Within HSE06 hybrid DFT, FeCaO4 (space group #88) is found to have a lowest optical phonon at the zone centre (negative if imaginary) of 120.0 cm⁻¹.

Mn2YLaSi2C (space group #8) was studied in r2SCAN meta-GGA, where its Curie Weiss temperature equals -1100 K and its magnon bandwidth equals 192 meV.

Ga2Se5 (space group #12) was studied in rev-vdW-DF2, where its volume equals 24.9 Å³ per atom.

Within DFT (PBEsol), the (010) surface of BiScSe3 (space group #11) (film thickness 7.9 Å) is found to have a computed smallest direct gap of 1.198 eV.

monoclinic NiCo2Se4 (space group C2/m) was studied in r2SCAN meta-GGA, where its plasma frequency equals 1.51 eV, its rms Fermi velocity equals 2.07 ×10⁵ m/s, its resistivity times mean free path equals 49.8 ×10⁻¹⁶ Ω m², its lowest plasma frequency equals 1.18 eV, its highest plasma frequency equals 1.87 eV and its resistivity times mean free path along best axis equals 38.0 ×10⁻¹⁶ Ω m².

Within DFT (PBEsol), alpha-ThSi2-type LaGe2 (uniaxial strain ∥ [001]: +1.5%) is found to have a volume of 23.4 Å³ per atom.

Within r2SCAN meta-GGA, NpCa2F8 (space group #139) is found to have an energy above hull of 50 meV/atom, a cohesive energy of 5.52 eV/atom, a density of 4.74 g/cm³ and a formation energy with spin-orbit coupling of -4.103 eV/atom.

Within r²SCAN+rVV10, VFrS2 (space group #15) is found to have an energy above hull of 61 meV/atom, a density of 4.61 g/cm³ and a formation energy with spin-orbit coupling of -1.316 eV/atom.

Within r²SCAN+rVV10, InFe3O6 (space group #164) is found to have a computed band gap of 0.84 eV.

Within HSE06 hybrid DFT, MnC4N4H20Te2 (space group #2) is found to have a computed least direct gap of 2.53 eV.

Within DFT (PBEsol), ordered Hf0.75Ti0.25O2 (space group #71) (remark: without LO-TO splitting) is found to have a top optical phonon of 795 cm⁻¹.

Within r2SCAN meta-GGA, Ag4La3Si4 (space group #71) is found to have a shear modulus of 46.7 GPa, a Young's modulus of 119 GPa, a Poisson ratio of 0.27, a density of 6.60 g/cm³, a hydrostatic bulk modulus of 86.7 GPa and a universal anisotropy index of 0.13.